DFT results

r²SCAN gives zirconium in platinum at 850 K a strongest segregation energy of -0.367 eV and a solute relaxation volume of 4.293 Å^3.

HSE06 gives barium lutetium copper oxide (Ba2LuCu3O6) (P4/mmm) a calculated band gap of 2.43 eV.

r²SCAN gives zirconium tin antimonide (Zr2SnSb3) (P-4m2) a minimum Sn–Sb interatomic distance of 2.88 Å and a minimum Zr–Sb interatomic distance of 3.06 Å.

r²SCAN predicts that SrCr6S8 (R-3) has a magnetic moment of 0.00 μ_B/atom.

r²SCAN predicts that Sr2In2Al intermetallic (C2/m) has an interband ε_2 averaged over 800–2500 nm of 22.

r²SCAN with HSE06 band edges predicts that the S_i defect in calcium copper sulfide (CaCu2S2) (P-3m1) (at the defect's most favorable μ limit) (remark: further charges may be stable) has a charge-state 0 formation energy (E_F at the VB maximum) of 2.83 eV, a charge-state -1 formation energy (E_F at the VB maximum) of 4.78 eV and a charge-state -2 formation energy (E_F at the VB maximum) of 6.43 eV.

r²SCAN gives the (0001) facet of scandium tantalum nitride (ScTaN2) (P63/mmc) (top layer a half layer of Sc, then N) a work function of 3.47 eV.

r²SCAN shifted to the HSE06 gap predicts that aluminum selenide (Pnma) has a refractive index in the long-wavelength limit of 2.43, an ε_∞ of 5.88, a real refractive index (589 nm) of 2.55, a zero-frequency electronic birefringence Δn(0) of 0.017, a Δn at 589 nm of 0.017 and an Abbe's number of 15.

r²SCAN predicts that Ni7Pt4 (P-1) has a compression modulus of 213 GPa.

r²SCAN predicts that TiRuRhZn (F-43m) has a reflectance dip wavelength of 580 nm and a reflectivity at the dip wavelength of 49 %.

TM gives hafnium vanadium nickel silicide (HfV2NiSi2) (R-3m) a D(E) averaged from about 0.2 eV below to about 0.2 eV above E_F of 0.968 states/eV per atom.

r²SCAN gives Y2IrZn intermetallic (P21/m) (remark: metallic, and in good metals electrons carry most of the heat) an electronic contribution to the thermal conductivity at room temperature (Wiedemann–Franz law) of 15 W/m-K, a bulk modulus divided by modulus of rigidity of 3.56, a longitudinal sound velocity of 3.81 km/s, a transverse acoustic velocity of 1.72 km/s, an average sound speed v_avg of 1.94 km/s, a θ_Debye of 206 K and a minimum lattice thermal conductivity of 0.51 W/m-K.

r²SCAN predicts that MgZr3Zn4 intermetallic (I4/mmm) (remark: 40% if the elements aren't told apart) has a relative area of the most exposed facet family in the Wulff construction of 29.5 %.

MACE-MPA-0 (machine-learned potential) gives lead zinc tin telluride (PbZnSnTe3) (Imm2) (constrained to the PbCdSnTe3 lattice) a lowest zone-center optical phonon frequency (negative if imaginary) of -99.89 cm⁻¹.

MACE-MPA-0 (machine-learned potential) predicts that sodium ozonide (P21) has a formation energy of -0.75 eV per atom.

r²SCAN+rVV10 predicts that ordered CdTe0.5S0.5 (R3m) has a compression modulus of 50 GPa.

r²SCAN+rVV10 predicts that C10H8N14Zn (P-1) has a shear elastic modulus of 6.6 GPa, a Young's modulus of 17.4 GPa, a Poisson ratio of 0.32, a density of 1.82 g/cc, a modulus of hydrostatic compression of 15.5 GPa and a universal anisotropic index of 1.3.

PBEsol predicts that MgWRh2 intermetallic (P4/mmm) (+4.5% equibiaxial strain in (100)) has a lowest zone-center optical phonon frequency (negative if imaginary) of 116.5 cm⁻¹.

HSE06 predicts that MnCuAl2 intermetallic (P4/mmm) (remark: without LO-TO splitting) has a top zone-centre optical mode of 346 cm⁻¹.

r²SCAN gives Sc3Ag3Au2 (P-62m) a plasma frequency of 3.21 eV, a root-mean-square Fermi velocity of 3.60 ×10⁵ m/s, a ρ·λ of 19.5 ×10⁻¹⁶ Ω m², a minimum plasma frequency of 2.86 eV, a Drude plasma energy (maximum over directions) of 3.82 eV and an electrical resistivity times electron mean free path (ρ·λ) for transport along the best axis of 16.4 ×10⁻¹⁶ Ω m².

TDDFT on the F centre (PBE0, in an embedded cluster) gives K3Mg2Cl7 (I4/mmm) an average TD-DFT excitation energy of the F-center absorption band of 2.81 eV, a F-centre excitation energy (lowest band component, TD-DFT) of 2.68 eV and a splitting of the F-center band components at the TD-DFT level of 0.19 eV.

r²SCAN gives VCu4Au5 (P4/mmm) an avg. Bader vol. (V) of 11.0 Å^3, an avg. Bader vol. (Cu) of 11.0 Å^3 and an avg. Bader vol. (Au) of 18.7 Å^3.

r²SCAN predicts that cobalt manganese selenide (Co4MnSe8) (F-43m) (T = 600 K) has a frequency at 50% cumulative lattice thermal conductivity for 100 nm grains of 49 cm⁻¹ and a frequency at 90% cumulative lattice thermal conductivity for 100 nm grains of 105 cm⁻¹.

r²SCAN+rVV10 predicts that Ca3LaBi3 intermetallic (P213) has a mean Bader charge on calcium atoms of 1.38 e, a mean Bader charge on lanthanum atoms of 1.47 e and a mean Bader charge on bismuth atoms of -1.87 e.